DFT results

Compound; Symmetry; System; experiment; Method; Remark; Result
Ca3Pt2Si4; C2/m; -; -; r2SCAN; -; "reflectivity for light of wavelength 450 nm 42 %; reflectivity for light of wavelength 550 nm 43 %; reflectivity for light of wavelength 633 nm 50 %; reflectivity for light of wavelength 650 nm 51 %"
ilmenite cadmium metastannate; R-3, #148; p-type conduction; -; HSE06+SOC; -; "S at carrier concentration 1e+18 cm⁻³ and T = 300 K 823 μV K⁻¹; S at carrier concentration 1e+19 cm⁻³ and T = 300 K 625 μV K⁻¹; S at carrier concentration 1e+20 cm⁻³ and T = 300 K 427 μV K⁻¹; S at carrier concentration 1e+21 cm⁻³ and T = 300 K 230 μV K⁻¹"
HZO; Pc, #7; Y on the Hf site adjacent to Mg on the Hf site (Y(Hf)–Mg(Hf)), ordered mixed crystal; -; HSE06; "the host may rearrange around Mg_Hf–Y_Hf(+1); Mg_Hf–Y_Hf can rearrange into a lower defect; another spin is within 0.1 eV"; defect magnetic moment μ in the q = +1 state 2 μB
La4O; Pm-3m; -; -; PBEsol; -; formation energy -1.2 eV per atom
amorphous Zr62Ti38 oxide; -; -; -; r2SCAN+rVV10; a learned potential made the glass; "density 4.978 g/cm³; modulus of elasticity 138.889 GPa; average number of nearest neighbors per cation 6.310; average distance between bonded atoms 2.072 Å; formation energy -3.526 eV per atom"
LaCF; C2/m; (100) surface, ending in half a plane of La over F; -; r2SCAN; -; vacuum work function 1.7 eV
K2Y2TeS6; C2/m; -; -; r2SCAN+rVV10 shifted to the HSE06 gap; -; "direct optical absorption onset E_onset at 1 μm⁻¹ 3.10 eV; computed optical absorption onset relative to E_g 0.05 eV; direct optical absorption onset E_onset at 10 μm⁻¹ 3.15 eV; α at 589 nm (direct transitions only) 0.00 per μm; ideal PCE at 0.5 μm absorber thickness (direct transitions only) 3.4 %"
S3 Sn1 Zr1; P21/m, #11; -; -; r2SCAN+rVV10; -; "elastic stiffness constant C44 8.1 GPa; elastic stiffness constant C55 13.4 GPa; elastic stiffness constant C66 30.2 GPa; elastic stiffness constant C15 3.0 GPa; elastic stiffness constant C25 -0.7 GPa; elastic stiffness constant C35 1.0 GPa"
O8 V3 Zn2; P63mc, #186; -; -; r2SCAN+U; -; "hole eff. mass (ab plane) 6.7 m0; c-axis hole mass m_h,c 6.6 m0"
Al1 Ni1 S7 Y3; P63, #173; T = 600 K; -; r2SCAN; -; "median mean free path (MFP) of heat-conducting phonons 17 nm; median group velocity of heat-carrying phonons 2.8 km s⁻¹; median heat-carrier lifetime 4.7 ps"
tantalum(V) oxide; C2/m, #12; under 6 GPa; Ta2O5 (phase not stated) at ambient pressure: refractive index = 2.24 (single crystal, at 514.5 nm); TM; -; "energy at which optical absorption first reaches 10 per micrometre 3.339 eV; reflectivity at 589 nm 18.41 %; optical constant n at 589 nm 2.503; optical constant k at λ = 589 nm 0.001; optical constant n at 193 nm 1.968; optical constant k at λ = 193 nm 1.227"
Ag1 Ca1 F1 Te1; P4/nmm, #129; uniaxial strain ∥ [001]: -0.5%; -; r2SCAN; doubtful; hole eff. mass (directional harmonic avg.) 0.507 m0
Ga1 La1 Rh2; Pmmn, #59; -; -; r2SCAN; -; "modulus of elasticity in shear 28.3 GPa; modulus of elasticity 77.4 GPa; Poisson's ratio 0.37; density 8.86 g/cm³; modulus of hydrostatic compression 97.3 GPa; Ranganathan–Ostoja-Starzewski anisotropy index 0.83"
Br7 Pd2 Rb3; I4/mmm, #139; -; -; r2SCAN+rVV10; -; "hole eff. mass (ab plane) 0.14 m0; c-axis hole mass m_h,c 29 m0"
Mo5Si3/Si(111) Schottky junction, with As segregation; -; -; -; r2SCAN; -; specific interface energy γ_i 1.28 J/m^2
Fe2 P12 W1; Pbcn, #60; -; -; HSE06; -; "computed minimum vertical gap between the valence and conduction bands 0.87 eV; computed fundamental gap including spin–orbit effects 0.37 eV; computed smallest direct gap including spin–orbit coupling (SOC) 0.84 eV"
sodium trisilicate; C2/c, #15; -; -; HSE06; -; "computed minimum vertical gap between the valence and conduction bands 6.82 eV; computed fundamental gap including spin–orbit effects 6.82 eV"
Ga1 Hf1 Ti1 Zn1; I-4m2, #119; -; -; RPA@r2SCAN; -; formation energy -0.3 eV per atom
Na5AgAs2S8; Pm; -1.5% uniaxial strain along [010]; -; mBEEF; -; computed E_g 2.2 eV
rutile germanium oxide; P42/mnm, #136; N on the O site adjacent to N on the O site (N(O)–N(O)); -; HSE06; the host may rearrange around N_O–N_O(+4); "transition level ε(4+/3+) measured from the VBM 0.71 eV; transition level ε(4+/3+) measured down from the CBM 3.03 eV"
CuNiS2; Cmc21; -; -; r2SCAN; -; volume 16 Å³ per atom
Cd1 F6 Sr1 Zn1; P312, #149; -; -; r2SCAN; -; ε(0) 8
α-PbO2-type SnO2; Pbcn; -; -; r2SCAN; -; "root-mean-square displacement of Sn along one axis at 0 K 0.029 Å; root-mean-square displacement of O along one axis at 0 K 0.052 Å"
Nb6 Si5; Ibam, #72; -; -; r2SCAN; -; "density 6.71 g/cm³; formation energy with respect to competing phases 52 meV per atom; energy of cohesion 6.26 eV per atom; density of states at the Fermi level 0.51 per eV per atom"